Calculated properties

compound; space group; system; functional; remark; result; experiment
orthorhombic W₂O₁₁P₂; Pnma; absolute temperature 600 K; r²SCAN; -; "median v_g (heat carriers, lowest-κ direction) 1.8 km/s; median lifetime of heat-carrying phonons along the direction of lowest thermal conductivity 14 ps"; -
trigonal In₂Mg₂S₅; P-3m1; -; r2SCAN+rVV10; -; "phononic thermal conductivity κ_ph parallel to the crystallographic a axis at room temperature from the BTE at the r2SCAN level 7.90 W/m·K; BTE-calculated b-direction phonon thermal conductivity κ_ph at room temperature in r2SCAN 7.90 W/m·K; lattice contribution to the c-axis thermal conductivity at room temperature from Boltzmann transport theory at the r2SCAN level 1.34 W/m·K; Λ at κ_cum/κ_L = 0.5 (r2SCAN phonon BTE, 300 K) 34.3 nm; isotropic average of the lattice thermal conductivity tensor at room temperature without isotopic disorder (phonon Boltzmann equation, r2SCAN meta-GGA) 5.77 W/m·K; four-phonon (4ph) share of scattering among the phonons responsible for heat transport at room temperature from the Peierls–Boltzmann equation in r2SCAN 11.9 %"; -
orthorhombic MnFeP₂O₈; Pmn2₁; (100) facet, top layer 2 O, then MnFeP₂O₄, from the bulk band edges; HSE06; -; E_vac − E_CBM 6.11 eV; -
ZrRh4Ga3; R-3m; +2% biaxial strain in the (0001) plane, other dimensions held; WC; -; density of electronic states g(E) within roughly 0.2 eV on either side of the Fermi level 0.622 states/eV per atom; -
monoclinic MgCeS₃; P2₁/m; -; r²SCAN; -; "electron effective mass m_n* (density of states) 40 m_0; effective conduction band density of states (300 K) 6.3e+21 cm^-3; energy distance from the lowest conduction band to the next 0.00 eV; effective hole mass 0.41 m_0; hole DOS mass m_dh 0.42 m_0; effective DOS N_v (T = 300 K) 6.9e+18 cm^-3"; -
orthorhombic Ca₂GeS₄; Fddd; (001) facet, film thickness 3.8 Å; r²SCAN; -; surface energy per unit area 0.46 J m⁻²; -
MgS; F-43m; -; HSE06+D3; -; formation energy per atom -1.60 eV atom⁻¹; MgS (rock salt, Fm-3m): formation enthalpy -346 kJ/mol
Ho(CH3ON)2(HCO2)3; C2; -; r²SCAN; -; "F_vib(50 K) 184 meV per atom; F_vib(100 K) 183 meV per atom; F_vib(200 K) 174 meV per atom; F_vib(298 K) 161 meV per atom; F_vib(600 K) 98 meV per atom; F_vib(1000 K) -26 meV per atom"; -
rock-salt CrTe; -; -; r²SCAN; -; compression modulus 65 GPa; CrTe (P63/mmc): bulk modulus 45.2 GPa
Tl2PbICl3; Cm; -; PBEsol; -; "hole eff. mass (directional harmonic avg.) 1.043 m_0; maximum zone-centre vibrational frequency of the computational cell 188.8 cm^-1"; -
cubic CdSeS; P2₁3; (100) facet; r2SCAN+rVV10; -; surface energy per unit area 0.45 J m⁻²; -
NiAs-type IrSb; -; -; optB86b-vdW; -; net spin moment 0.00 μB/atom; -
Zn0.875Cd0.0625Mg0.0625S/Al0.0625Ga0.9375P on Al0.0625Ga0.9375P(110); -; -; HSE06 + spin-orbit coupling; -; "valence-band offset (Zn₀.₈₇₅Cd₀.₀₆₂₅Mg₀.₀₆₂₅S minus Al₀.₀₆₂₅Ga₀.₉₃₇₅P) -1.139 eV; calculated E_g(Zn₀.₈₇₅Cd₀.₀₆₂₅Mg₀.₀₆₂₅S) 3.266 eV; calculated E_g(Al₀.₀₆₂₅Ga₀.₉₃₇₅P) 2.227 eV"; -
orthorhombic GeMo₂O₇; Pnma; -; r2SCAN+rVV10; -; atomic volume 10.7 Å3/atom; -
cubic GaP(110) on tetragonal Bi₂O₂Te(101); -; -; r2SCAN+rVV10 with HSE06 band edges; -; "valence-band offset (GaP minus Bi₂O₂Te) -0.458 eV; conduction-band offset (GaP minus Bi₂O₂Te) 1.55 eV"; -
orthorhombic Gd₂TeSe₂; Immm; -; r2SCAN+rVV10; -; "electron effective mass m_e* along the a direction 0.29 m_0; electron mass parallel to the c-axis 0.82 m_0; m_e*[010] 1.9 m_0"; -
orthorhombic BiBa₂F₈; Imm2; -; r²SCAN; -; "RMS atomic displacement (F, a axis, 298 K) 0.133 angstrom; rms vibrational amplitude of F in the b direction at 298 K 0.147 angstrom; r.m.s. amplitude of thermal vibration of F along the c-axis at T = 298 K 0.143 angstrom"; -
monoclinic Cu₆La₂CaBa₃O₁₃; Cm; -; r²SCAN; -; "electron effective mass m_n* (density of states) 1.6 m_0; effective conduction band density of states (300 K) 4.9e+19 cm^-3; energy of the next same-spin conduction band above the lowest conduction band 0.11 eV; effective hole mass 1.3 m_0; hole DOS mass m_dh 2.1 m_0; effective DOS N_v (T = 300 K) 7.8e+19 cm^-3"; -
monoclinic Nb₂P₄O₁₅; P2₁; Cl-for-O substitution (ClO), Wyckoff site 2a, (x, y, z) = (0.16, 0.21, 0.32), atomic chemical potentials minimizing the defect formation energy; r2SCAN with HSE06 band edges; further charges may be stable; formation energy at the VBM for charge state +1 -3.20 eV; -
tetragonal Cu₂SrSiS₄; I-42m; -; r²SCAN; -; compression modulus 65 GPa; -
orthorhombic ZrFeF₆; Immm; -; r2SCAN+U; -; VB1–VB2 splitting in the spin channel of the VBM 2.20 eV; -
monoclinic RbCs₆As; C2/c; -; r²SCAN; the magnetic order is undecided; net spin moment 0.06 μB/atom; -
a-Si₀.₇₁Al₀.₂₉O₁.₈₆; -; -; r2SCAN+rVV10; a learned potential made the glass; "harmonic heat capacity at 100 K 0.263 kJ/(kg K); harmonic heat capacity at 150 K 0.418 kJ/(kg K); harmonic heat capacity at 200 K 0.549 kJ/(kg K); harmonic heat capacity at 250 K 0.659 kJ/(kg K); harmonic heat capacity at room temperature 0.750 kJ/(kg K); harmonic heat capacity at 400 K 0.888 kJ/(kg K)"; -
cubic Ba₄LiSb₃O₁₂; Im-3m; -; r2SCAN shifted to the HSE06 gap; -; "direct absorption onset at α = 10 μm⁻¹ 5.01 eV; optical absorption coefficient for vertical transitions at a wavelength of 589 nm 0.00 per μm; ideal solar conversion efficiency of a 0.5 micron thick PV cell without phonon-assisted absorption 0.1 %"; -